Simulation summary

Cs12Ag6F19 (space group P1), bands: r2scan
functional: r2SCAN meta-GGA
frontier d-electron bandwidth W: 0.09 eV
maximum hopping amplitude t$_{max}$ of the frontier d bands: 0.012 eV
energy spread of the frontier d-orbital levels: 0.00 eV